HSE06 run on Lu6CoO12 (R-3) (remark: doubtful: the run may have ended in a false, metastable or unconverged electronic or spin state) finished: theoretical energy band gap = 0.00 eV
rev-vdW-DF2 run on AlB3N4 (Pm), -1.5% uniaxial strain along [001] finished: theoretical energy band gap = 2.89 eV